First-principles data

r²SCAN+SOC predicts that hexagonal CMoNbRu in P6̄m2, hexagonal has a cell volume of 106.6 Å³, a number of atoms in the cell of 8 and a volume per atom of 13.32 Å³.

mBEEF predicts that rhombohedral Ba₂BrSb in R3̄m, rhombohedral has a volume of the conventional unit cell (hexagonal axes, Z = 3) of 525.2 Å³.

DFT (PBEsol) gives cubic GeMgRh₂ in Fm3̄m, cubic a cell volume V (16 atoms) of 219.7 Å³.

r²SCAN+rVV10 gives triclinic BaBiF₇Sn in P1̄, triclinic a unit cell volume of 623.2 Å³, a number of atoms in the cell of 40 and a volume per atom of 15.58 Å³.

r²SCAN+U gives trigonal CdF₉Mn₂Tl₃ in P3̄m1, trigonal a unit cell volume (Z = 1) of 237.6 Å³.

r²SCAN+rVV10 predicts that tetragonal Cu₂GeTi in P4/mmm, tetragonal has a conventional cell volume of 53.98 Å³, a number of formula units Z of 1 and a volume per atom of 13.49 Å³.

HSE06 hybrid DFT gives orthorhombic As₃GaIn₂Mg₃Se₃ in Pmm2, orthorhombic a unit cell volume (Z = 1) of 319.0 Å³.

WC predicts that rhombohedral Al₂NP in R3m, rhombohedral has a cell volume V (hexagonal axes) of 180.3 Å³ and a number of atoms in the cell of 12.